formula & space group & system & method & remark & result \\
\hline
CsSmSiS$_{4}$ & #19 & substitutional nitrogen impurity at the sulfur site, position 4a, x/a = 0.11, y/b = 0.25, z/c = 0.85 & r2SCAN+rVV10 with HSE06 band edges & - & zero phonon line (electron capture at charge 0) 2.61 eV; relaxation energy (electron capture at charge 0) 0.85 eV; mean phonon energy (electron capture at charge 0) 36 meV; lower bound on the Huang Rhys factor (electron capture at charge 0) 23.8; classical barrier to nonradiative capture (electron capture at charge 0) 0.90 eV; emission peak if radiative (electron capture at charge 0) 1.76 eV \\
Pb4O(BO3)(PO4) & P21/c & O vacancy, site 4e at 0.21 0.72 0.16 & r2SCAN with HSE06 band edges & further charges may be stable & zero phonon line (hole capture at charge 0) 2.15 eV; relaxation energy (hole capture at charge 0) 0.67 eV; mean phonon energy (hole capture at charge 0) 40 meV; classical barrier to nonradiative capture (hole capture at charge 0) 0.81 eV; emission peak if radiative (hole capture at charge 0) 1.48 eV; emission width at 300 K (hole capture at charge 0) 0.48 eV \\
Cu$_{2}$MgTiS$_{4}$ & #121 & substitutional fluorine impurity at the sulfur site & r2SCAN with HSE06 band edges & further charges may be stable & zero phonon line (hole capture at charge 0) 1.57 eV; relaxation energy (hole capture at charge 0) 0.19 eV; mean phonon energy (hole capture at charge 0) 43 meV; lower bound on the Huang Rhys factor (hole capture at charge 0) 4.4; classical barrier to nonradiative capture (hole capture at charge 0) 2.58 eV; emission peak if radiative (hole capture at charge 0) 1.39 eV \\
BiScS$_{3}$ & #11 & vacancy on the sulfur sublattice, 2e site (0.73, 0.25, 0.97) & r2SCAN+rVV10 with HSE06 band edges & further charges may be stable & zero phonon line (electron capture at charge +2) 1.02 eV; relaxation energy (electron capture at charge +2) 0.40 eV; mean phonon energy (electron capture at charge +2) 21 meV; lower bound on the Huang Rhys factor (electron capture at charge +2) 18.4; classical barrier to nonradiative capture (electron capture at charge +2) 0.25 eV; emission peak if radiative (electron capture at charge +2) 0.63 eV \\
Rb$_{2}$Cu$_{2}$TiS$_{4}$ & #132 & vacancy on the sulfur sublattice & r2SCAN with HSE06 band edges & further charges may be stable & zero phonon line (hole capture at charge 0) 1.64 eV; relaxation energy (hole capture at charge 0) 0.52 eV; mean phonon energy (hole capture at charge 0) 15 meV; emission peak if radiative (hole capture at charge 0) 1.12 eV \\
Zn$_{3}$BeS$_{4}$ & #121 & sulfur self-interstitial & r2SCAN with HSE06 band edges & - & zero phonon line (hole capture at charge -2) 3.05 eV; relaxation energy (hole capture at charge -2) 1.15 eV; mean phonon energy (hole capture at charge -2) 24 meV; lower bound on the Huang Rhys factor (hole capture at charge -2) 47.2; classical barrier to nonradiative capture (hole capture at charge -2) 0.78 eV; emission peak if radiative (hole capture at charge -2) 1.90 eV \\
anhydrite (CaSO4) & Cmcm & Li on Ca's site & r2SCAN with HSE06 band edges & further charges may be stable & zero phonon line (electron capture at charge 0) 6.31 eV; relaxation energy (electron capture at charge 0) 1.44 eV; mean phonon energy (electron capture at charge 0) 79 meV; lower bound on the Huang Rhys factor (electron capture at charge 0) 18.3; classical barrier to nonradiative capture (electron capture at charge 0) 4.11 eV; emission peak if radiative (electron capture at charge 0) 4.87 eV \\
Rb$_{3}$Pr$_{3}$P$_{4}$S$_{16}$ & #2 & vacancy on the praseodymium sublattice, Wyckoff position 2i (0.25, 0.47, 1.0) & r2SCAN+rVV10 with HSE06 band edges & further charges may be stable & zero phonon line (electron capture at charge -2) 1.36 eV; relaxation energy (electron capture at charge -2) 0.65 eV; mean phonon energy (electron capture at charge -2) 37 meV; lower bound on the Huang Rhys factor (electron capture at charge -2) 17.8; classical barrier to nonradiative capture (electron capture at charge -2) 0.19 eV; emission peak if radiative (electron capture at charge -2) 0.71 eV \\